{"formula": "K2AuH", "sg": "Cmcm", "xc": "r²SCAN+rVV10", "mean Bader charge (K) [e]": 0.78, "mean Bader charge (Au) [e]": -0.76, "mean Bader charge (H) [e]": -0.79}